monoclinic Bi3In5S12 (bismuth indium sulfide) (space group C2/m, No. 12), antisite S on the In sublattice (S_In), 2a site at x = 0, y = 0, z = 0, growth conditions giving the lowest defect formation energy | r²SCAN with HSE06 band edges | charge-state +1 formation energy (EF at the VB maximum) 0.76 eV | charge-state 0 formation energy (EF at the VB maximum) 1.51 eV | charge-state -1 formation energy (EF at the VB maximum) 2.29 eV
orthorhombic BaLaBiO4 (barium lanthanum bismuth oxide) (space group Imma, No. 74) | r²SCAN | elastic constant C44 38.0 GPa | elastic constant C55 31.9 GPa | elastic constant C66 15.8 GPa